Simulation summary

ScHfTi in Cmcm, orthorhombic was studied in r2SCAN meta-GGA, where its unscreened Drude ħω_p equals 2.77 eV, its minimum Drude plasma frequency over polarization directions equals 2.42 eV, its ħω of the lowest plasmon equals 8.73 eV, its solar absorptance α_s (opaque) equals 43 %, its luminous transmittance T_lum for a 10 nm thin film equals 20 % and its spectral width of the indefinite-permittivity range equals 0.00 eV. Within r2SCAN meta-GGA, BaCa2LaIn4 in R-3m, rhombohedral is found to have an unscreened Drude ħω_p of 3.96 eV, a ħω of the lowest plasmon of 9.97 eV, a plasmonic figure of merit −ε′/ε″ at 633 nm of 0.37, a solar absorptance α_s (opaque) of 37 %, a luminous transmittance T_lum for a 10 nm thin film of 25 % and a spectral width of the indefinite-permittivity range of 0.00 eV. Within r2SCAN meta-GGA, Ba8PtAu4 in R-3m is found to have an unscreened Drude ħω_p of 1.84 eV, a minimum Drude plasma frequency over polarization directions of 1.71 eV, a ħω of the lowest plasmon of 2.95 eV, a width of the transparency window above the plasmon of 0.00 eV, a plasmonic figure of merit −ε′/ε″ at 633 nm of 0.86 and a solar absorptance α_s (opaque) of 43 %. CaMg3 in P63/mmc was studied in r2SCAN meta-GGA, where its unscreened Drude ħω_p equals 5.04 eV, its minimum Drude plasma frequency over polarization directions equals 4.58 eV, its ħω of the lowest plasmon equals 10.26 eV, its plasmonic figure of merit −ε′/ε″ at 633 nm equals 2.1, its solar absorptance α_s (opaque) equals 17 % and its luminous transmittance T_lum for a 10 nm thin film equals 40 %. Within r2SCAN meta-GGA, NiRu4Ir in Amm2, orthorhombic is found to have an unscreened Drude ħω_p of 5.46 eV, a minimum Drude plasma frequency over polarization directions of 3.73 eV, a ħω of the lowest plasmon of 10.78 eV, a plasmonic figure of merit −ε′/ε″ at 633 nm of 0.15, a solar absorptance α_s (opaque) of 26 % and a luminous transmittance T_lum for a 10 nm thin film of 7 %. Within r2SCAN meta-GGA, Y2RhAu3Al4 in P-4m2, tetragonal is found to have an unscreened Drude ħω_p of 4.43 eV, a minimum Drude plasma frequency over polarization directions of 3.28 eV, a ħω of the lowest plasmon of 13.15 eV, a plasmonic figure of merit −ε′/ε″ at 633 nm of 0.44, a solar absorptance α_s (opaque) of 39 % and a luminous transmittance T_lum for a 10 nm thin film of 37 %. CaZnSn in P6_3mc, hexagonal was studied in r2SCAN meta-GGA, where its unscreened Drude ħω_p equals 1.67 eV, its minimum Drude plasma frequency over polarization directions equals 1.32 eV, its ħω of the lowest plasmon equals 12.98 eV, its solar absorptance α_s (opaque) equals 46 %, its luminous transmittance T_lum for a 10 nm thin film equals 8 % and its spectral width of the indefinite-permittivity range equals 0.00 eV. Ca2LaCu4Ga2 in C2/m, monoclinic was studied in r2SCAN meta-GGA, where its unscreened Drude ħω_p equals 3.58 eV, its minimum Drude plasma frequency over polarization directions equals 2.81 eV, its ħω of the lowest plasmon equals 12.06 eV, its plasmonic figure of merit −ε′/ε″ at 633 nm equals 0.74, its solar absorptance α_s (opaque) equals 36 % and its luminous transmittance T_lum for a 10 nm thin film equals 36 %. CaYGa2 in Fm-3m was studied in r2SCAN meta-GGA, where its unscreened Drude ħω_p equals 5.41 eV, its ħω of the lowest plasmon equals 11.62 eV, its solar absorptance α_s (opaque) equals 39 %, its luminous transmittance T_lum for a 10 nm thin film equals 16 % and its average interband dielectric loss factor ε″ over the 800–2500 nm band equals 16. Within r2SCAN meta-GGA, ordered LiHg0.2Cd0.8 in P4/mmm, tetragonal is found to have an unscreened Drude ħω_p of 7.76 eV, a ħω of the lowest plasmon of 8.58 eV, a plasmonic figure of merit −ε′/ε″ at 633 nm of 1.5, a solar absorptance α_s (opaque) of 17 %, a luminous transmittance T_lum for a 10 nm thin film of 24 % and a spectral width of the indefinite-permittivity range of 0.00 eV. Within r2SCAN meta-GGA, Ca5YMg6 in Immm, orthorhombic is found to have an unscreened Drude ħω_p of 4.28 eV, a minimum Drude plasma frequency over polarization directions of 4.01 eV, a ħω of the lowest plasmon of 10.02 eV, a plasmonic figure of merit −ε′/ε″ at 633 nm of 0.59, a solar absorptance α_s (opaque) of 34 % and a luminous transmittance T_lum for a 10 nm thin film of 42 %. Within r2SCAN meta-GGA, Ba3Au2Zn in P4/mmm is found to have an unscreened Drude ħω_p of 4.12 eV, a minimum Drude plasma frequency over polarization directions of 4.06 eV, a ħω of the lowest plasmon of 2.97 eV, a width of the transparency window above the plasmon of 0.00 eV, a plasmonic figure of merit −ε′/ε″ at 633 nm of 0.50 and a solar absorptance α_s (opaque) of 42 %. Within r2SCAN meta-GGA, Y2AgZn4Ga3 in P-4m2 is found to have an unscreened Drude ħω_p of 5.13 eV, a minimum Drude plasma frequency over polarization directions of 4.93 eV, a ħω of the lowest plasmon of 13.36 eV, a plasmonic figure of merit −ε′/ε″ at 633 nm of 0.06, a solar absorptance α_s (opaque) of 39 % and a luminous transmittance T_lum for a 10 nm thin film of 26 %. Within r2SCAN+rVV10, CaRhBi3 in Amm2, orthorhombic is found to have an unscreened Drude ħω_p of 3.94 eV, a minimum Drude plasma frequency over polarization directions of 3.59 eV, a ħω of the lowest plasmon of 14.41 eV, a plasmonic figure of merit −ε′/ε″ at 633 nm of 0.31, a solar absorptance α_s (opaque) of 40 % and a luminous transmittance T_lum for a 10 nm thin film of 26 %. Within r2SCAN meta-GGA, Ba5Pt2In in Immm is found to have an unscreened Drude ħω_p of 2.40 eV, a minimum Drude plasma frequency over polarization directions of 2.16 eV, a ħω of the lowest plasmon of 2.63 eV, a width of the transparency window above the plasmon of 0.00 eV, a plasmonic figure of merit −ε′/ε″ at 633 nm of 0.39 and a solar absorptance α_s (opaque) of 49 %. Mg4Pt2Cu in R-3m was studied in r2SCAN meta-GGA, where its unscreened Drude ħω_p equals 5.63 eV, its minimum Drude plasma frequency over polarization directions equals 4.69 eV, its ħω of the lowest plasmon equals 7.22 eV, its plasmonic figure of merit −ε′/ε″ at 633 nm equals 1.2, its solar absorptance α_s (opaque) equals 28 % and its luminous transmittance T_lum for a 10 nm thin film equals 30 %. Within r2SCAN meta-GGA, V2FePt2 in C2/m, monoclinic is found to have an unscreened Drude ħω_p of 3.74 eV, a minimum Drude plasma frequency over polarization directions of 3.49 eV, a ħω of the lowest plasmon of 12.01 eV, a plasmonic figure of merit −ε′/ε″ at 633 nm of 0.00, a solar absorptance α_s (opaque) of 38 % and a luminous transmittance T_lum for a 10 nm thin film of 16 %. NbMoFe4 in F-43m, cubic was studied in r2SCAN meta-GGA, where its unscreened Drude ħω_p equals 3.26 eV, its ħω of the lowest plasmon equals 9.74 eV, its solar absorptance α_s (opaque) equals 38 %, its luminous transmittance T_lum for a 10 nm thin film equals 13 % and its average interband dielectric loss factor ε″ over the 800–2500 nm band equals 58. Within r2SCAN meta-GGA, Sc2Ir5ZnSi2 in P4/mbm, tetragonal is found to have an unscreened Drude ħω_p of 3.12 eV, a minimum Drude plasma frequency over polarization directions of 1.59 eV, a ħω of the lowest plasmon of 20.12 eV, a solar absorptance α_s (opaque) of 43 %, a luminous transmittance T_lum for a 10 nm thin film of 24 % and a spectral width of the indefinite-permittivity range of 0.00 eV. Within r2SCAN meta-GGA, CuAg3Zn12 in P4/mmm is found to have an unscreened Drude ħω_p of 8.75 eV, a minimum Drude plasma frequency over polarization directions of 8.50 eV, a ħω of the lowest plasmon of 11.45 eV, a plasmonic figure of merit −ε′/ε″ at 633 nm of 1.2, a solar absorptance α_s (opaque) of 18 % and a luminous transmittance T_lum for a 10 nm thin film of 17 %. Within r2SCAN meta-GGA, Ni9Sn2Sb in P4/mmm, tetragonal is found to have an unscreened Drude ħω_p of 2.55 eV, a minimum Drude plasma frequency over polarization directions of 2.32 eV, a ħω of the lowest plasmon of 16.63 eV, a plasmonic figure of merit −ε′/ε″ at 633 nm of 0.65, a solar absorptance α_s (opaque) of 36 % and a luminous transmittance T_lum for a 10 nm thin film of 28 %. Within r2SCAN meta-GGA, Mg2IrPd in P4/mmm is found to have an unscreened Drude ħω_p of 5.85 eV, a minimum Drude plasma frequency over polarization directions of 5.21 eV, a ħω of the lowest plasmon of 15.12 eV, a plasmonic figure of merit −ε′/ε″ at 633 nm of 0.25, a solar absorptance α_s (opaque) of 35 % and a luminous transmittance T_lum for a 10 nm thin film of 23 %. Within r2SCAN meta-GGA, Sc5CoAu2 in Pbam is found to have an unscreened Drude ħω_p of 2.20 eV, a minimum Drude plasma frequency over polarization directions of 1.61 eV, a ħω of the lowest plasmon of 12.69 eV, a solar absorptance α_s (opaque) of 46 %, a luminous transmittance T_lum for a 10 nm thin film of 27 % and a spectral width of the indefinite-permittivity range of 0.00 eV. La3PdPt2In3 in P-62m, hexagonal was studied in r2SCAN meta-GGA, where its unscreened Drude ħω_p equals 3.45 eV, its minimum Drude plasma frequency over polarization directions equals 2.89 eV, its ħω of the lowest plasmon equals 12.17 eV, its plasmonic figure of merit −ε′/ε″ at 633 nm equals 0.23, its solar absorptance α_s (opaque) equals 44 % and its luminous transmittance T_lum for a 10 nm thin film equals 30 %. ZrAgSn in Pnma, orthorhombic was studied in r2SCAN meta-GGA, where its unscreened Drude ħω_p equals 2.76 eV, its minimum Drude plasma frequency over polarization directions equals 2.06 eV, its ħω of the lowest plasmon equals 13.93 eV, its solar absorptance α_s (opaque) equals 49 %, its luminous transmittance T_lum for a 10 nm thin film equals 26 % and its spectral width of the indefinite-permittivity range equals 0.00 eV. Ba2Pd in I4_1/amd, tetragonal was studied in r2SCAN meta-GGA, where its unscreened Drude ħω_p equals 2.09 eV, its minimum Drude plasma frequency over polarization directions equals 2.00 eV, its ħω of the lowest plasmon equals 6.37 eV, its plasmonic figure of merit −ε′/ε″ at 633 nm equals 0.41, its solar absorptance α_s (opaque) equals 51 % and its luminous transmittance T_lum for a 10 nm thin film equals 51 %. Nb3CoAl3Ge2 in P-62m, hexagonal was studied in r2SCAN meta-GGA, where its unscreened Drude ħω_p equals 2.23 eV, its minimum Drude plasma frequency over polarization directions equals 1.88 eV, its ħω of the lowest plasmon equals 19.02 eV, its solar absorptance α_s (opaque) equals 43 %, its luminous transmittance T_lum for a 10 nm thin film equals 19 % and its spectral width of the indefinite-permittivity range equals 0.00 eV. Within r2SCAN meta-GGA, BaAu3As in I4mm, tetragonal is found to have an unscreened Drude ħω_p of 3.62 eV, a minimum Drude plasma frequency over polarization directions of 3.06 eV, a ħω of the lowest plasmon of 12.02 eV, a solar absorptance α_s (opaque) of 48 %, a luminous transmittance T_lum for a 10 nm thin film of 25 % and a spectral width of the indefinite-permittivity range of 0.09 eV. La6RuZn2 in Amm2, orthorhombic was studied in r2SCAN meta-GGA, where its unscreened Drude ħω_p equals 1.99 eV, its minimum Drude plasma frequency over polarization directions equals 1.43 eV, its ħω of the lowest plasmon equals 11.34 eV, its plasmonic figure of merit −ε′/ε″ at 633 nm equals 0.48, its solar absorptance α_s (opaque) equals 33 % and its luminous transmittance T_lum for a 10 nm thin film equals 23 %. Within r2SCAN meta-GGA, Sr2Rh3CuSb4 in P-4m2, tetragonal is found to have an unscreened Drude ħω_p of 4.39 eV, a minimum Drude plasma frequency over polarization directions of 3.27 eV, a ħω of the lowest plasmon of 14.46 eV, a plasmonic figure of merit −ε′/ε″ at 633 nm of 0.56, a solar absorptance α_s (opaque) of 42 % and a luminous transmittance T_lum for a 10 nm thin film of 50 %. Ca2Au4Ga3Al in P-4m2 was studied in r2SCAN meta-GGA, where its unscreened Drude ħω_p equals 5.38 eV, its minimum Drude plasma frequency over polarization directions equals 3.32 eV, its ħω of the lowest plasmon equals 11.19 eV, its plasmonic figure of merit −ε′/ε″ at 633 nm equals 0.45, its solar absorptance α_s (opaque) equals 29 % and its luminous transmittance T_lum for a 10 nm thin film equals 25 %. Ag3SF6 in Cmc21 was studied in r2SCAN+rVV10, where its unscreened Drude ħω_p equals 1.81 eV, its minimum Drude plasma frequency over polarization directions equals 0.03 eV, its ħω of the lowest plasmon equals 1.62 eV, its threshold photon energy ħω_ib for interband absorption equals 3.84 eV, its width of the transparency window above the plasmon equals 2.21 eV and its solar absorptance α_s (opaque) equals 75 %.